Calculated properties

Within r²SCAN, CaNi2Ga2 in P4/nmm, no. 129 is found to have a cell volume V of 164.2 Å³, a number of formula units Z of 2 and a volume per atom of 16.42 Å³.
RhAl3 in P6_3/mmc, no. 194 was studied in PBEsol, where its cell volume V equals 121.7 Å³, its number of atoms in the cell equals 8 and its volume per atom equals 15.22 Å³.
Within r²SCAN, TaVNbRu in P4mm, no. 99 is found to have a cell volume V (Z = 1) of 62.74 Å³ and a volume per atom of 15.69 Å³.
Within HSE06, La2FeSn in R3m (remark: not the ground state; doubtful: it relaxed to a cell whose proportions differ from the given one's by over 8%) is found to have a cell volume V (hexagonal axes, Z = 3) of 355.9 Å³.
Within HISS, Sc10Sb3As5Se2 in Pm is found to have a cell volume V (20 atoms) of 435.7 Å³.
Within r2SCAN+D4, Ag2HfBr6 in R-3, no. 148 is found to have a cell volume V (hexagonal axes, Z = 3) of 780.6 Å³.
Rb2Li2PdO4 in C2/m, no. 12 was studied in r²SCAN, where its cell volume V equals 232.2 Å³, its number of atoms in the cell equals 18 and its volume per atom equals 12.90 Å³.
Within HSE06, MoSi2-type Ti2Pd in I4/mmm is found to have a cell volume V of 95.16 Å³, a number of atoms in the cell of 6 and a volume per atom of 15.86 Å³.
Within r²SCAN, FeBe4 in I4/m is found to have a cell volume V of 83.20 Å³ and a number of formula units Z of 2.
Within PBEsol, Na3BiSe4 in Cmmm, no. 65 is found to have a cell volume V (Z = 2) of 400.4 Å³.
Within PBEsol, Au3InSb2 in Cmcm, no. 63 is found to have a cell volume V (24 atoms) of 545.9 Å³.
TlPt2S3 in R-3m was studied in r2SCAN+rVV10, where its cell volume V (hexagonal axes, Z = 6) equals 785.2 Å³.
Within r²SCAN, In6AlAs7 in Cm is found to have a cell volume V of 772.3 Å³ and a number of formula units Z of 2.
Within PBEsol, Hf2Ti3VIn2C2 in Fmmm, no. 69 is found to have a cell volume V of 621.3 Å³, a number of atoms in the cell of 40 and a volume per atom of 15.53 Å³.
Within SevenNet-0 (machine-learned potential), wurtzite boron monophosphide in P6_3mc, no. 186 is found to have a cell volume V (Z = 2) of 47.00 Å³ and a volume per atom of 11.75 Å³.
Within r2SCAN+rVV10, CdAl3P3Se in P3m1, no. 156 is found to have a cell volume V of 175.9 Å³ and a number of formula units Z of 1.